First-principles data

DFT-HSE06 predicts that Ca2 O8 Si3 (C2/m, No. 12) has a mean distance from the Si site to its 6 nearest neighbours of 1.806 Å.
DFT-r2SCAN gives ordered MgZnSn0.5Si0.5O4 (C2/m, No. 12) a mean distance from the Si site to its 6 nearest neighbours of 1.843 Å.